Q: What does r2SCAN+rVV10 give for Bi2S5Sr2 (space group P-3m1)?
A: The electrons per atom (filled shells, Bi 6s) is 2.0, the band centre from the valence band top (filled shells, Bi 6s) is -10.02 eV, the electrons per atom (filled shells, Bi 6p) is 2.2, the electrons per atom (filled shells, S 3p) is 5.0 and the band centre from the valence band top (filled shells, S 3p) is -2.12 eV.

Task: estimate the DFT-r2SCAN result for MgCd3Se4 (space group Pmm2).
Answer: density 4.991 g/cm³, mean distance to the nearest neighbour 2.615 Å, lattice constant a 4.309 Å, lattice constant b 8.609 Å, lattice constant c 6.076 Å and mean distance from the Se site to its 4 nearest neighbours 2.636 Å

Q: What does r2SCAN+rVV10 give for 1T'-MoTe2(001)/rhombohedral B6As(01-12) (remark: this method failed a lab check: work of separation)?
A: The work of separation is 0.55 J/m².

Task: estimate the r2SCAN+SOC result for CaNi10Sr (space group Pmmm).
Answer: orbital moments (spins along a, Sr) -0.002 μB, orbital moments (spins along a, Ca) -0.002 μB, orbital moments (spins along c, Sr) -0.001 μB and orbital moments (spins along c, Ca) -0.001 μB